formula, space group, theory, result
MgSnN2, P3m1, MACE-MPA-0 (machine-learned potential), volume of the conventional unit cell (4 atoms) 58.01 Å³
Ni6Cu4AlGa, C2/m, HSE, volume of the conventional unit cell 271.1 Å³; number of formula units Z 2; volume per atom 11.30 Å³
TlSiTe2, I-42m, r²SCAN+rVV10, volume of the conventional unit cell (32 atoms) 1130 Å³
Ga4B2As5Sb, P3m1, PET-MAD-S 1.6 (machine-learned potential), volume of the conventional unit cell (12 atoms) 244.8 Å³
LiBaCoH6, Cm, r²SCAN, volume of the conventional unit cell 213.5 Å³; number of atoms in the cell 18
Se2PtS6, C2/m, PET-OMat-S+D3(BJ) (machine-learned potential), volume of the conventional unit cell 364.3 Å³; number of formula units Z 2
Bi2TiAlO6, Fm-3m, GGA-PBEsol, volume of the conventional unit cell (40 atoms) 453.2 Å³
ZnIn2P2I2, R3m, rVV10, "volume of the conventional unit cell (hexagonal axes, Z = 6) 1304 Å³"
NaSmP2S6, P2_1/c, HSE06+D3, volume of the conventional unit cell (Z = 4) 827.6 Å³; volume per atom 20.69 Å³
TiMoAl2, Pmmm, EAM (force field), volume of the conventional unit cell (4 atoms) 69.62 Å³
Ti4FeNi, F-43m, r²SCAN, volume of the conventional unit cell (96 atoms) 1443 Å³
PtReS4, P2/m, DFT-LDA, volume of the conventional unit cell 100.3 Å³; number of atoms in the cell 6